Task: estimate the r2SCAN+rVV10 result for copper dibromide [#164] (remark: another spin order may be lower).
Answer: net magnetic moment 1.00 μB/formula unit